DFT results

CsV3NbO9 (space group Pmn21); DFT-r2SCAN (remark: another spin order may be lower); magnetic moment 3.00 μB/formula unit
TeO2 (space group P42/mbc); DFT-HSE06; net magnetic moment 0.00 μB per formula unit
Co2GaS6Ta (space group R3m); r2SCAN+rVV10 (remark: the magnetic order is undecided); magnetic moment 0.81 μB/formula unit
MoO8W3 (space group Pm-3m); DFT-HSE06 (remark: another spin order may be lower); magnetic moment per formula unit 8.00 μB
AgCl6Na2Pb (space group R3); r2SCAN+rVV10; total magnetic moment per formula unit 0.00 μB
Cs2MoS4 (space group Pnma); r2SCAN+rVV10; net magnetic moment 0.00 μB/formula unit
CoMnS (space group P-43m); DFT-PBEsol (remark: another spin order may be lower); magnetic moment 3.50 μB/formula unit
InNaTe4Zn2 (space group I-42m); r2SCAN+rVV10; net moment 0.00 μB per formula unit